Calculated properties

## scandium indium oxide ScInO3 [R3c, no. 161], H interstitial defect (H_i)
the study of a defect (r²SCAN, against HSE06's band edges) results
mid-gap defect formation energy in the most favourable chemical-potential limit: 0.34 eV